## CaMgRh2O5 (P21/m)
r²SCAN results
decomposition energy ΔE<sub>d</sub> (compound minus competing phases): 52 meV/atom
E<sub>coh</sub>: 5.11 eV atom⁻¹

## PtMoO<sub>5</sub> (#2)
r²SCAN+rVV10 results
decomposition energy ΔE<sub>d</sub> (compound minus competing phases): 22 meV/atom